r2SCAN run on diamond cubic Si (Fd-3m), C on Si's site next to interstitial Cr finished: binding energy (positive if they attract) (C_Si(0) + Cr_i(+1) → C_Si–Cr_i(+1)) = -0.17 eV, binding energy (positive if they attract) (C_Si(0) + Cr_i(0) → C_Si–Cr_i(0)) = 0.28 eV
HSE06 run on 4H-silicon carbide (P6₃mc), nitrogen–gallium defect pair (N(C)–Ga(Si)) finished: binding energy (positive if they attract) (Fermi level at the valence band's top) = 0.73 eV, binding energy (positive if they attract) (Fermi level at mid-gap) = 0.96 eV, binding energy (positive if they attract) (Fermi level at the conduction band's bottom) = 0.96 eV, binding energy (positive if they attract) (between neutral defects) = 3.87 eV
PBE0 run on HfZrO₄ (HZO) (Pc), tantalum–scandium defect pair (Ta(Hf)–Sc(Hf)), compositionally ordered alloy finished: binding energy (positive if they attract) (Sc_Hf(0) + Ta_Hf(+1) → Sc_Hf–Ta_Hf(+1)) = 0.07 eV, binding energy (positive if they attract) (Sc_Hf(-1) + Ta_Hf(+1) → Sc_Hf–Ta_Hf(0)) = 0.21 eV, binding energy (positive if they attract) (Sc_Hf(-1) + Ta_Hf(0) → Sc_Hf–Ta_Hf(-1)) = 0.04 eV
HSE06 run on β-gallium oxide (C2/m), hafnium–aluminum defect pair (Hf(Ga)–Al(Ga)) finished: binding energy (positive if they attract) (Al_Ga(0) + Hf_Ga(+1) → Al_Ga–Hf_Ga(+1)) = 0.03 eV